First-principles data

According to r²SCAN, SnLa2Se (P4/mmm) has a conventional cell volume of 129.6 Å³ and a number of formula units Z of 1.

At the PET-OMat-S (machine-learned potential) level, Ti3W5 (R32) shows a conventional cell volume (hexagonal axes) of 392.8 Å³, a number of formula units Z of 3 and a volume per atom of 16.37 Å³.

At the r2SCAN+D4 level, HfTeSe (P3m1) shows a conventional cell volume (3 atoms) of 85.89 Å³.

According to r2SCAN+rVV10, NbHgSe3 (P21) has a conventional cell volume (60 atoms) of 1512 Å³ and a volume per atom of 25.20 Å³.

At the r²SCAN level, SnMn (P6/mmm) shows a conventional cell volume (6 atoms) of 113.8 Å³.

At the BEEF-vdW level, Cu2RhBa (R-3m) shows a conventional cell volume (hexagonal axes) of 270.5 Å³ and a number of atoms in the cell of 12.

At the GGA-PBEsol level, GaPt2YCa (Imm2) shows a conventional cell volume (Z = 2) of 203.2 Å³ and a volume per atom of 20.32 Å³.

At the PET-MAD-S 1.6 (machine-learned potential) level, Zn5HgS5Se (P3m1) shows a conventional cell volume of 253.4 Å³, a number of formula units Z of 1 and a volume per atom of 21.12 Å³.

According to r²SCAN, Ga2Au2CaSr (P-3m1) has a conventional cell volume of 139.1 Å³ and a number of formula units Z of 1.

According to rSCAN, GaWBa2O6 (Fm-3m) has a conventional cell volume of 514.9 Å³ and a number of formula units Z of 4.

At the MACE-MPA-0 (machine-learned potential) level, Zn4WTi (F-43m) shows a conventional cell volume of 340.6 Å³, a number of atoms in the cell of 24 and a volume per atom of 14.19 Å³.

According to rev-vdW-DF2, tungsten trisulfide (WS3) (P4/ncc) has a conventional cell volume of 387.2 Å³ and a number of atoms in the cell of 16.